First-principles data

When monoclinic La₃In₃Al (space group C2/m, #12) is calculated with r2SCAN meta-GGA, the bulk modulus is 54 GPa. When trigonal W₂Mo₂SSe₇ (space group P3m1, #156) (+1% isotropic strain within the (0001) plane) is calculated with GLLB-SC, the electron effective mass is 0.62 electron masses. When Hf2C (space group P-3m1) is calculated with r2SCAN meta-GGA, the bulk modulus is 147 GPa. We ran r2SCAN+rVV10 on LiAg5Br6 (space group P3m1) and found that its energy above hull is 79 meV/atom, its cohesive energy is 2.77 eV/atom and its density is 5.24 g/cm³. When monoclinic SrPO₃F (space group P2₁/c, #14) is calculated with r2SCAN meta-GGA, the isochoric specific heat at 298 K is 0.567 J/(g K). We ran r2SCAN meta-GGA on orthorhombic NdNiGe₂ (space group Cmcm, #63) and found that its mean interband ε2 from 800 to 2500 nm is 24. We ran r2SCAN meta-GGA on HfPd7Ga2 (space group I4/mmm) and found that its formation energy is -0.69 eV per atom. We ran r2SCAN+rVV10 on rhombohedral Sc₂N(10-14) surface (space group R-3m, #166) and found that its surface energy is 1.48 J/m². When LaPtAlO6 (space group P312) (at 600 K) is calculated with r2SCAN meta-GGA, the lattice thermal conductivity (a) is 2.1 W/(m K), the lattice thermal conductivity (b) is 2.1 W/(m K) and the lattice thermal conductivity (c) is 1.9 W/(m K). When the (100) surface of IrNi3B2 (space group C2/m) (11.3 Å film) is calculated with r2SCAN meta-GGA, the work function is 5.12 eV. When Fe2RuNi2Cu (space group C2) (spins parallel) is calculated with DFT (PBEsol), the lattice constant a is 4.346 Å, the lattice constant b is 7.528 Å, the lattice constant c is 4.367 Å, the density is 9.709 g/cm³ and the mean distance to the nearest neighbour is 2.485 Å. We ran r2SCAN + spin-orbit coupling on holes in BiP5 (space group P21/m) (remark: The undoped crystal's own electrons and holes change the coefficient by 10 μV/K or more up to 10²⁰ per cm³ at 300 K, up to 10²⁰ at 600 K and up to 10²⁰ at 900 K, and the second set's often at heavier doping and lower temperature too. Those values, of which some even have their sign reversed, hang on the overlap, and on giving electrons and holes the same relaxation time. r2SCAN can close a real gap. HSE06 gives these bands no gap) and found that its Seebeck coefficient at 300 K (doping 1e+18 per cm³) is -10 μV/K, its Seebeck coefficient at 300 K (doping 1e+19 per cm³) is -9 μV/K, its Seebeck coefficient at 300 K (doping 1e+20 per cm³) is 5 μV/K and its Seebeck coefficient at 300 K (doping 1e+21 per cm³) is 19 μV/K. When tetragonal AcRuAsH (space group P4/nmm, #129) is calculated with r2SCAN meta-GGA, the field gradient Vzz (As) is -1.81 ×10²¹ V/m², the field gradient's asymmetry (As) is 0.00, the quadrupole coupling size (As) is 13.6 MHz, the highest NQR line (As) is 6.79 MHz and the field gradient Vzz (H) is -0.03 ×10²¹ V/m². When monoclinic CdCl₂·2H₂O (space group C2/m, #12) is calculated with HSE06 hybrid DFT, the theoretical band gap is 5.23 eV. When trigonal K₂CdSnBi₂ (space group P3m1, #156) (cell parameters taken from K₂PbSnBi₂) is calculated with PET-MAD-S 1.6 (machine-learned potential), the lowest optical phonon at the zone centre (negative if imaginary) is 22.07 cm⁻¹. When Hf migration by the interstitial mechanism in ZnSe (zinc-blende, charge +2) is calculated with r2SCAN meta-GGA (remark: this method missed its lab check), the migration barrier (in all three dimensions) is 0.73 eV. We ran r2SCAN meta-GGA on hexagonal Mg₂NbB₆ (space group P6/mmm, #191) and found that its wavelength (dip in reflectance) is 410 nm and its reflectance (dip in reflectance) is 41 %. We ran r2SCAN meta-GGA on warwickite MgScO(BO₃) (at 600 kelvin) and found that its cubic forces at classical thermal displacements percent of harmonic is 18, its four phonon percent of heat carrying phonons scattering is 16 and its tunnelling percent of conductivity is 25. We ran r2SCAN+rVV10 on triclinic C₃₈H₂₀F₁₂N₄O₄Pd₂ (space group P-1, #2) and found that its energy above hull is 314 meV/atom, its cohesive energy is 5.27 eV/atom and its density is 2.06 g/cm³. When monoclinic Ba₂Cu₃F₁₀ (space group C2/m, #12) is calculated with r2SCAN shifted to the HSE06 gap, the onset of direct absorption at 1 per μm is 3.69 eV, the theoretical onset above band gap is 0.14 eV, the onset of direct absorption at 10 per μm is 3.74 eV, the direct absorption at 589 nm is 0.00 per μm and the efficiency of an ideal solar cell 0.5 μm thick by direct absorption is 0.6 %. We ran r2SCAN meta-GGA on Mg6Pt5 (space group Cmmm) (remark: elastically unstable) and found that its elastic constant (C44) is 56.8 GPa, its elastic constant (C55) is 56.6 GPa and its elastic constant (C66) is -11.6 GPa. We ran r2SCAN shifted to the HSE06 gap on triclinic Ag₂PbP₂O₇ (space group P-1, #2) and found that its refractive index at long wavelengths is 1.84, its electronic permittivity is 3.38, its refractive index at 589 nm is 1.87, its birefringence at long wavelengths is 0.019, its birefringence at 589 nm is 0.020 and its Abbe number is 40. We ran HSE06 hybrid DFT on orthorhombic KCuRhF₆ (space group Imma, #74) and found that its sizes of the largest moments within atomic spheres (Cu) is 0.82 μB. We ran r2SCAN+rVV10 with HSE06 band edges on the Fm-3m Li₂Te(111)/F-43m ZnSe(110) heterojunction and found that its valence offset (film less substrate) is 0.264 eV and its conduction offset (film less substrate) is 0.842 eV. We ran r2SCAN meta-GGA on tetragonal TaPd₂Pt (space group I4/mmm, #139) and found that its unscreened plasma energy of free electrons is 4.58 eV, its least unscreened plasma energy over polarisations is 4.13 eV, its lowest plasmon is 22.35 eV, its sunlight absorbed by an opaque piece is 47 %, its daylight through a 10 nm film is 15 % and its width of hyperbolic range is 0.00 eV. We ran r2SCAN meta-GGA on cubic ScMg₂Ag(1 0 0) surface (space group F-43m, #216) (terminated by a half layer of MgAg, with ScMg beneath) and found that its mean surface energy is 1.22 J/m² and its mean tensile surface stress averaged over directions is 1.1 N/m. When monoclinic Y₂VO₅(0 0 1) surface (space group C2/c, #15) (YO-terminated, with O beneath, from the bulk band edges) is calculated with r2SCAN+U, the surface ionization energy is 3.60 eV. When orthorhombic C₂H₆N₄O₄PRb (space group Fdd2, #43) (at 300 kelvin) is calculated with r2SCAN+rVV10, the cubic forces at classical thermal displacements percent of harmonic is 14. When triclinic CsVH₂Br₈ (space group P-1, #2) is calculated with r2SCAN+rVV10, the electron density of states mass is 5.5 m_e, the effective density of conduction states at 300 K is 3.2e+20 per cm³, the distance to the next conduction band is 0.03 eV, the hole mass is 2.3 m_e, the hole density of states mass is 3.7 m_e and the effective density of valence states at 300 K is 1.8e+20 per cm³. We ran r2SCAN+rVV10 on monoclinic Na₃NpSn₂Te₆ (space group C2/m, #12) and found that its electrons per atom (filled shells, Np 6d) is 2.4, its electrons per atom (filled shells, Np 5f) is 4.0, its band centre from the Fermi level (filled shells, Np 5f) is -1.30 eV, its electrons per atom (filled shells, Sn 5s) is 1.8, its band centre from the Fermi level (filled shells, Sn 5s) is -5.88 eV and its electrons per atom (filled shells, Sn 5p) is 1.9. We ran diffusion Monte Carlo on cohesion (with LDA's fixed nodes, against r2SCAN) on orthorhombic BaSiO₃ and found that its correction by diffusion Monte Carlo to the cohesive energy is -0.02 eV per atom. We ran DD-RSH-CAM with spin-orbit coupling on monoclinic SiSeS (space group P2₁/c, #14) and found that its theoretical band gap is 4.70 eV.